At the DFT-HSE06 level, electrons in NdZnSbO (No. 129) shows a thermopower S with 1e+18 carriers/cm³ at 900 K of -328 μV/K, a thermopower S with 1e+19 carriers/cm³ at 900 K of -331 μV/K, a thermopower S with 1e+20 carriers/cm³ at 900 K of -180 μV/K and a thermopower S with 1e+21 carriers/cm³ at 900 K of -116 μV/K. According to r²SCAN+SOC, holes in ordered CdSn<sub>0.5</sub>Ge<sub>0.5</sub>As<sub>2</sub> (No. 82) (remark: The undoped crystal's own electrons and holes change the coefficient by 10 μV/K or more up to 10¹⁸ per cm³ at 300 K, up to 10¹⁹ at 600 K and up to 10²⁰ at 900 K, and the second set's often at heavier doping and lower temperature too. Those values, of which some even have their sign reversed, hang on the gap, and on giving electrons and holes the same relaxation time. r2SCAN usually makes a gap too narrow. HSE06 gives these bands a gap of 0.39 eV) has a thermopower S with 1e+18 carriers/cm³ at 900 K of -51 μV/K, a thermopower S with 1e+19 carriers/cm³ at 900 K of 96 μV/K, a thermopower S with 1e+20 carriers/cm³ at 900 K of 233 μV/K and a thermopower S with 1e+21 carriers/cm³ at 900 K of 108 μV/K. According to HSE06+SOC, electrons in Bi4Te5Se (C2/m) has a thermopower S with 1e+18 carriers/cm³ at 900 K of -44 μV/K, a thermopower S with 1e+19 carriers/cm³ at 900 K of -45 μV/K, a thermopower S with 1e+20 carriers/cm³ at 900 K of -51 μV/K and a thermopower S with 1e+21 carriers/cm³ at 900 K of -63 μV/K. According to r²SCAN+SOC, electrons in Bi<sub>2</sub>Sn<sub>5</sub>S<sub>8</sub> (bismuth tin sulfide) (No. 164) (remark: The undoped crystal's own electrons and holes change the coefficient by 10 μV/K or more up to 10²⁰ per cm³ at 300 K, up to 10²⁰ at 600 K and up to 10²⁰ at 900 K, and the second set's often at heavier doping and lower temperature too. Those values, of which some even have their sign reversed, hang on the overlap, and on giving electrons and holes the same relaxation time. r2SCAN can close a real gap. HSE06 gives these bands no gap) has a thermopower S with 1e+18 carriers/cm³ at 900 K of 45 μV/K, a thermopower S with 1e+19 carriers/cm³ at 900 K of 44 μV/K, a thermopower S with 1e+20 carriers/cm³ at 900 K of 27 μV/K and a thermopower S with 1e+21 carriers/cm³ at 900 K of -68 μV/K. At the r²SCAN+SOC level, electrons in YbCuSb (ytterbium copper antimonide) (No. 194) (remark: The undoped crystal's own electrons and holes change the coefficient by 10 μV/K or more up to 10²¹ per cm³ at 300 K, up to 10²¹ at 600 K and up to 10²¹ at 900 K, and the second set's often at heavier doping and lower temperature too. Those values hang on the overlap, and on giving electrons and holes the same relaxation time. r2SCAN can close a real gap) shows a thermopower S with 1e+18 carriers/cm³ at 900 K of -80 μV/K, a thermopower S with 1e+19 carriers/cm³ at 900 K of -80 μV/K, a thermopower S with 1e+20 carriers/cm³ at 900 K of -79 μV/K and a thermopower S with 1e+21 carriers/cm³ at 900 K of -76 μV/K. At the r²SCAN+SOC level, electrons in PrPdP (praseodymium palladium phosphide) (No. 194) (remark: The undoped crystal's own electrons and holes change the coefficient by 10 μV/K or more up to 10²¹ per cm³ at 300 K, up to 10²¹ at 600 K and up to 10²¹ at 900 K, and the second set's often at heavier doping and lower temperature too. Those values hang on the overlap, and on giving electrons and holes the same relaxation time. r2SCAN can close a real gap. In the DFT code and without spin-orbit coupling, HSE06 gives these bands no gap) shows a thermopower S with 1e+18 carriers/cm³ at 900 K of -14 μV/K, a thermopower S with 1e+19 carriers/cm³ at 900 K of -14 μV/K, a thermopower S with 1e+20 carriers/cm³ at 900 K of -14 μV/K and a thermopower S with 1e+21 carriers/cm³ at 900 K of -18 μV/K. According to HSE06+SOC, electrons in Sr<sub>2</sub>MgSb<sub>2</sub> (strontium magnesium antimonide) (No. 36) has a thermopower S with 1e+18 carriers/cm³ at 900 K of -523 μV/K, a thermopower S with 1e+19 carriers/cm³ at 900 K of -328 μV/K and a thermopower S with 1e+20 carriers/cm³ at 900 K of -152 μV/K. According to HSE06+SOC, electrons in MoSi2-type OsAl<sub>2</sub> has a thermopower S with 1e+18 carriers/cm³ at 900 K of -594 μV/K, a thermopower S with 1e+19 carriers/cm³ at 900 K of -556 μV/K, a thermopower S with 1e+20 carriers/cm³ at 900 K of -362 μV/K and a thermopower S with 1e+21 carriers/cm³ at 900 K of -180 μV/K. According to HSE06+SOC, holes in Al2SnO(BO3)2 (R32) (remark: The holes are so heavy that they may hop rather than move in bands, which the calculation assumes) has a thermopower S with 1e+18 carriers/cm³ at 900 K of 834 μV/K, a thermopower S with 1e+19 carriers/cm³ at 900 K of 636 μV/K, a thermopower S with 1e+20 carriers/cm³ at 900 K of 437 μV/K and a thermopower S with 1e+21 carriers/cm³ at 900 K of 234 μV/K. According to r²SCAN+SOC, holes in Al4(P2S6)3 (C2) has a thermopower S with 1e+18 carriers/cm³ at 900 K of 776 μV/K, a thermopower S with 1e+19 carriers/cm³ at 900 K of 578 μV/K, a thermopower S with 1e+20 carriers/cm³ at 900 K of 380 μV/K and a thermopower S with 1e+21 carriers/cm³ at 900 K of 185 μV/K. At the HSE06+SOC level, holes in C<sub>6</sub>H<sub>10</sub>N<sub>3</sub>O<sub>6</sub>PZn (No. 2) (remark: The holes are so heavy that they may hop rather than move in bands, which the calculation assumes) shows a thermopower S with 1e+18 carriers/cm³ at 900 K of 766 μV/K, a thermopower S with 1e+19 carriers/cm³ at 900 K of 568 μV/K, a thermopower S with 1e+20 carriers/cm³ at 900 K of 368 μV/K and a thermopower S with 1e+21 carriers/cm³ at 900 K of 162 μV/K. According to HSE06+SOC, holes in YInWO<sub>6</sub> (yttrium indium tungsten oxide) (No. 102) has a thermopower S with 1e+18 carriers/cm³ at 900 K of 746 μV/K, a thermopower S with 1e+19 carriers/cm³ at 900 K of 547 μV/K, a thermopower S with 1e+20 carriers/cm³ at 900 K of 351 μV/K and a thermopower S with 1e+21 carriers/cm³ at 900 K of 167 μV/K. According to HSE06+SOC, holes in half-Heusler ScPtBi has a thermopower S with 1e+18 carriers/cm³ at 900 K of 10 μV/K, a thermopower S with 1e+19 carriers/cm³ at 900 K of 38 μV/K and a thermopower S with 1e+20 carriers/cm³ at 900 K of 136 μV/K. At the HSE06+SOC level, electrons in Zr2Ru3Sb2 (R3m) shows a thermopower S with 1e+18 carriers/cm³ at 900 K of -20 μV/K, a thermopower S with 1e+19 carriers/cm³ at 900 K of -663 μV/K, a thermopower S with 1e+20 carriers/cm³ at 900 K of -487 μV/K and a thermopower S with 1e+21 carriers/cm³ at 900 K of -288 μV/K. According to HSE06+SOC, holes in ordered LiTa<sub>0.5</sub>Nb<sub>0.5</sub>O<sub>3</sub> (No. 146) has a thermopower S with 1e+18 carriers/cm³ at 900 K of 887 μV/K, a thermopower S with 1e+19 carriers/cm³ at 900 K of 689 μV/K, a thermopower S with 1e+20 carriers/cm³ at 900 K of 491 μV/K and a thermopower S with 1e+21 carriers/cm³ at 900 K of 296 μV/K. According to r²SCAN+SOC, holes in UH12C8O6 (P-1) has a thermopower S with 1e+18 carriers/cm³ at 900 K of 778 μV/K, a thermopower S with 1e+19 carriers/cm³ at 900 K of 579 μV/K, a thermopower S with 1e+20 carriers/cm³ at 900 K of 380 μV/K and a thermopower S with 1e+21 carriers/cm³ at 900 K of 179 μV/K.